Q: What does DFT-PBEsol give for ordered MnGeS0.5Te1.5 (R3m, No. 160) (remark: not the ground state)?
A: The unit cell volume (hexagonal axes) is 539.5 Å³ and the number of atoms in the cell is 24.